DFT results

Ba₃TeO₆ (barium orthotellurate) [P2₁/c] / r²SCAN / elastic modulus c11 147 GPa / elastic modulus c12 104 GPa / elastic modulus c13 67.2 GPa / elastic modulus c22 134 GPa / elastic modulus c23 53.7 GPa / elastic modulus c33 173 GPa
Sc₅Te₈ [C2/m] / r2SCAN+rVV10 / elastic modulus c46 -4.4 GPa
Ba₃Rh₇Si₂ [R-3m] / r²SCAN / elastic modulus c11 150 GPa / elastic modulus c12 48.3 GPa / elastic modulus c13 77.3 GPa / elastic modulus c33 179 GPa / elastic modulus c44 31.0 GPa / elastic modulus c14 8.9 GPa
sillimanite-type lithium zinc fluorosulfate / r²SCAN / elastic modulus c11 122 GPa / elastic modulus c12 45.6 GPa / elastic modulus c13 66.5 GPa / elastic modulus c22 180 GPa / elastic modulus c23 82.1 GPa / elastic modulus c33 87.8 GPa
NiBSe₃ [C2/m] / r2SCAN+rVV10 / elastic modulus c11 189 GPa / elastic modulus c12 52.7 GPa / elastic modulus c13 15.4 GPa / elastic modulus c22 187 GPa / elastic modulus c23 14.8 GPa / elastic modulus c33 37.2 GPa
Ba₂Cu₂Se₂S [C2/m] / r2SCAN+rVV10 / elastic modulus c44 32.8 GPa / elastic modulus c55 28.0 GPa / elastic modulus c66 19.1 GPa / elastic modulus c15 5.8 GPa / elastic modulus c25 3.2 GPa / elastic modulus c35 -6.5 GPa
Ca₃Al₂Sn₂ [Immm] / r²SCAN / elastic modulus c11 111 GPa / elastic modulus c12 18.2 GPa / elastic modulus c13 26.1 GPa / elastic modulus c22 68.2 GPa / elastic modulus c23 19.8 GPa / elastic modulus c33 102 GPa
NiSe₂ (nickel diselenide) [P-3m1] / r2SCAN+rVV10 / elastic modulus c11 180 GPa / elastic modulus c12 59.5 GPa / elastic modulus c13 34.1 GPa / elastic modulus c33 52.2 GPa / elastic modulus c44 14.9 GPa / elastic modulus c14 -11.0 GPa
Gd2B3C2 [Cmmm] / r²SCAN / elastic modulus c44 18.4 GPa / elastic modulus c55 137 GPa / elastic modulus c66 13.0 GPa
PuAl4 [Imma] / r²SCAN / elastic modulus c11 146 GPa / elastic modulus c12 47.5 GPa / elastic modulus c13 46.5 GPa / elastic modulus c22 129 GPa / elastic modulus c23 28.7 GPa / elastic modulus c33 192 GPa
HfZrRh₂Bi₂ [Pm] / r²SCAN / elastic modulus c11 212 GPa / elastic modulus c12 99.7 GPa / elastic modulus c13 97.4 GPa / elastic modulus c22 212 GPa / elastic modulus c23 97.4 GPa / elastic modulus c33 214 GPa
CuGa6 [Cmcm] / r²SCAN (remark: elastically unstable) / elastic modulus c44 14.4 GPa / elastic modulus c55 14.5 GPa / elastic modulus c66 -3.6 GPa
HoNiGa4 [Cmcm] / r²SCAN / elastic modulus c44 45.7 GPa / elastic modulus c55 70.9 GPa / elastic modulus c66 50.7 GPa
SrMg₉Zn₃ [C2/m] / r²SCAN / elastic modulus c46 -0.4 GPa
K3SiTe3 [C2/m] / r2SCAN+rVV10 / elastic modulus c44 13.8 GPa / elastic modulus c55 13.8 GPa / elastic modulus c66 6.4 GPa / elastic modulus c15 4.2 GPa / elastic modulus c25 -0.3 GPa / elastic modulus c35 2.6 GPa
ScNbAl₂ [P4/mmm] / r²SCAN / elastic modulus c11 164 GPa / elastic modulus c12 88.0 GPa / elastic modulus c13 94.9 GPa / elastic modulus c33 135 GPa / elastic modulus c44 109 GPa / elastic modulus c66 65.0 GPa
YPd₃Ga₄ [P4/mmm] / r²SCAN / elastic modulus c11 129 GPa / elastic modulus c12 92.7 GPa / elastic modulus c13 111 GPa / elastic modulus c33 133 GPa / elastic modulus c44 24.1 GPa / elastic modulus c66 17.6 GPa
TiRhPdGa [F-43m] / r²SCAN (remark: elastically unstable) / elastic modulus c11 166 GPa / elastic modulus c12 206 GPa / elastic modulus c44 77.4 GPa
KB5O6(OH)4·2H2O [Aea2] / r2SCAN+rVV10 and r2SCAN / elastic modulus c11 82.5 GPa / elastic modulus c12 7.2 GPa / elastic modulus c13 9.0 GPa / elastic modulus c22 46.7 GPa / elastic modulus c23 32.2 GPa / elastic modulus c33 34.6 GPa
Sc₄RuRh₂ [R-3m] / r²SCAN / elastic modulus c11 165 GPa / elastic modulus c12 83.1 GPa / elastic modulus c13 98.4 GPa / elastic modulus c33 143 GPa / elastic modulus c44 51.2 GPa / elastic modulus c14 23.2 GPa
InSiAs [Imm2] / r2SCAN+rVV10 / elastic modulus c11 126 GPa / elastic modulus c12 24.8 GPa / elastic modulus c13 47.9 GPa / elastic modulus c22 131 GPa / elastic modulus c23 52.1 GPa / elastic modulus c33 110 GPa
La4PTeSe2 [P2/m] / r2SCAN+rVV10 / elastic modulus c44 58.4 GPa / elastic modulus c55 56.2 GPa / elastic modulus c66 40.9 GPa / elastic modulus c15 -24.6 GPa / elastic modulus c25 25.2 GPa / elastic modulus c35 1.1 GPa
AgGe2As3 [Cc] / r²SCAN / elastic modulus c11 113 GPa / elastic modulus c12 45.2 GPa / elastic modulus c13 34.9 GPa / elastic modulus c22 114 GPa / elastic modulus c23 37.0 GPa / elastic modulus c33 114 GPa
Sr2YPtO6 [P21/c] / r²SCAN / elastic modulus c44 60.2 GPa / elastic modulus c55 52.4 GPa / elastic modulus c66 77.4 GPa / elastic modulus c15 -4.6 GPa / elastic modulus c25 0.4 GPa / elastic modulus c35 2.3 GPa